* zircon-type thorium silicate: r2SCAN meta-GGA average Th Bader charge 2.89 e, average Si Bader charge 3.31 e, average O Bader charge -1.55 e